Calculated properties

Ca2In6Sn (P-3m1) by r2SCAN meta-GGA → hull distance 75 meV/atom, cohesion energy 2.75 eV/atom, electronic DOS g(EF) 0.39 per eV per atom, unrenormalized Sommerfeld coefficient γ0 8.37 mJ/(mol K²), ρ 5.97 g/cm^3, formation energy per atom including spin-orbit coupling -0.324 eV/atom